Task: estimate the r2SCAN meta-GGA result for Mg4ZnSe2Te3 (I-4m2) (remark: doubtful: two programs disagree under PBEsol).
Answer: unit-cell parameter c 30.90 Å